Calculated properties

| formula | space group | theory | result |
|---|---|---|---|
| MnCN2 | R-3m | r2SCAN with spin–orbit coupling | magnetic anisotropy constant K -0.87 MJ/m³; magnetic anisotropy ΔE -0.25 meV per magnetic atom |
| Sc$_{6}$Ni$_{5}$Sn | Cmmm | r²SCAN | computed band gap in the presence of spin-orbit coupling 0.00 eV |
| Ir(111) on orthorhombic perovskite-structured NaTaO$_{3}$(001) | - | r2SCAN+rVV10 with HSE06 band edges | Schottky barrier to the conduction band 0.651 eV |
| Pt$_{2}$In$_{2}$Te$_{5}$ | P$\bar{3}$ | r2SCAN+rVV10 | ΔE$_{f}$ -0.41 eV atom⁻¹ |